r2SCAN+U gives fluorite-type cobalt fluoride (CoF2) a 50 K vibrational entropy of 3.3 J/(mol K), a 100 K vibrational entropy of 15.6 J/(mol K), a 200 K vibrational entropy of 44.7 J/(mol K), a 298 K vibrational entropy of 68.4 J/(mol K), a 600 K vibrational entropy of 116.4 J/(mol K) and a 1000 K vibrational entropy of 153.6 J/(mol K). Experimentally, CoF2 (rutile, P42/mnm) has a standard entropy of 19.59 cal/(mol K) (298 K).
r2SCAN meta-GGA predicts that ZnMg₃₁O₃₂ (Pm3̄m) has a 50 K vibrational entropy of 6 J/(mol K), a 100 K vibrational entropy of 90 J/(mol K), a 200 K vibrational entropy of 467 J/(mol K), a 298 K vibrational entropy of 877 J/(mol K), a 600 K vibrational entropy of 1818 J/(mol K) and a 1000 K vibrational entropy of 2592 J/(mol K).
r2SCAN+U predicts that CaCo3V4O12 (P1) has a 50 K vibrational entropy of 22 J/(mol K), a 100 K vibrational entropy of 84 J/(mol K), a 200 K vibrational entropy of 238 J/(mol K), a 298 K vibrational entropy of 374 J/(mol K), a 600 K vibrational entropy of 676 J/(mol K) and a 1000 K vibrational entropy of 920 J/(mol K).
r2SCAN meta-GGA predicts that Na2Cr2O7 (P-1) has a 50 K vibrational entropy of 32 J/(mol K), a 100 K vibrational entropy of 90 J/(mol K), a 200 K vibrational entropy of 189 J/(mol K), a 298 K vibrational entropy of 264 J/(mol K), a 600 K vibrational entropy of 422 J/(mol K) and a 1000 K vibrational entropy of 553 J/(mol K). When Na2Cr2O7 (P-1) is measured, the standard entropy is 277 J/(mol K) (298 K).